Task: estimate the DFT-r2SCAN result for Zn2GeO3 (P21).
Answer: conventional cell volume (24 atoms) 324.7 Å³

Q: What does DFT-r2SCAN give for Gd₂AuO₃F (P3m1)?
A: The conventional cell volume (Z = 1) is 111.4 Å³.

Q: What does MACE-MPA-0 (machine-learned potential) give for CuNiZn₂Si (P2/m)?
A: The conventional cell volume (10 atoms) is 138.5 Å³.

Task: estimate the PET-OMat-S (machine-learned potential) result for Na₂AuAs (Cmcm).
Answer: conventional cell volume 374.3 Å³ and number of atoms in the cell 16

Task: estimate the DFT-PBE result for Zr₄Mn₂C (Fd3̄m).
Answer: conventional cell volume 1912 Å³, number of formula units Z 16 and volume per atom 17.07 Å³

Q: What does DFT-r2SCAN give for InAu₂Sb (R3̄m)?
A: The conventional cell volume (hexagonal axes, 12 atoms) is 274.4 Å³.

Task: estimate the r2SCAN+rVV10 result for La3NbS5 (P21/m).
Answer: conventional cell volume (72 atoms) 1744 Å³

Task: estimate the DFT-HSE06 result for arsenic anhydride (C2/c).
Answer: conventional cell volume (28 atoms) 321.7 Å³ and volume per atom 11.49 Å³

Q: What does PET-OMat-S (machine-learned potential) give for Ni₂Pt (P3̄m1)?
A: The conventional cell volume (3 atoms) is 38.13 Å³ and the volume per atom is 12.71 Å³.

Task: estimate the DFT-r2SCAN result for InAlTe₂ (R3m).
Answer: conventional cell volume (hexagonal axes) 419.3 Å³, number of formula units Z 3 and volume per atom 34.94 Å³

Task: estimate the DFT-r2SCAN result for lacunar spinel GaV₄S₈ (F4̄3m).
Answer: conventional cell volume 913.6 Å³ and number of atoms in the cell 52

Task: estimate the DFT-r2SCAN result for HfZr12Al3 (P4/mmm).
Answer: conventional cell volume 345.0 Å³ and number of atoms in the cell 16

Task: estimate the DFT-r2SCAN result for RhPtAs (Pnma).
Answer: conventional cell volume 186.1 Å³ and number of atoms in the cell 12

Task: estimate the EAM (force field) result for Ni₃Fe (Pmmn).
Answer: conventional cell volume 84.36 Å³ and number of formula units Z 2

Task: estimate the PET-MAD-S 1.6 (machine-learned potential) result for Be₃ZnTe₄ (P4̄3m).
Answer: conventional cell volume 192.8 Å³, number of atoms in the cell 8 and volume per atom 24.10 Å³

Q: What does DFT-r2SCAN give for TaWN2 (Imm2)?
A: The conventional cell volume is 84.16 Å³ and the number of formula units Z is 2.

Task: estimate the r2SCAN+rVV10 result for IrTe7Cl7 (P-1).
Answer: conventional cell volume 855.0 Å³ and number of atoms in the cell 30

Task: estimate the PET-OMAD-S (machine-learned potential) result for YTiVIr₂ (I4̄m2).
Answer: conventional cell volume (10 atoms) 181.1 Å³ and volume per atom 18.11 Å³

Q: What does DFT-r2SCAN give for MgPdAgGe (F4̄3m)?
A: The conventional cell volume is 260.0 Å³, the number of formula units Z is 4 and the volume per atom is 16.25 Å³.

Q: What does DFT-PBEsol give for potassium tetrafluoropalladate(II) (I4/mmm)?
A: The conventional cell volume is 236.3 Å³ and the number of atoms in the cell is 14.

Q: What does DFT-HSE06 give for Pb₂YSbO₆ (C2/c)?
A: The conventional cell volume is 578.0 Å³ and the number of atoms in the cell is 40.

Task: estimate the DFT-r2SCAN result for Na3PtH3Cl (Pmmm).
Answer: conventional cell volume (Z = 1) 121.0 Å³

Q: What does r2SCAN+rVV10 give for BiGaO₂(CO₃) (P2₁/c)?
A: The conventional cell volume is 403.8 Å³, the number of atoms in the cell is 32 and the volume per atom is 12.62 Å³.

Task: estimate the DFT-r2SCAN result for Ag₂Ba₂MnO₂Se₂ (I4/mmm).
Answer: conventional cell volume (Z = 2) 366.7 Å³